Computed values

Sc4In3 (R-3, #148) by r²SCAN => atomic volume 22.7 Å³/atom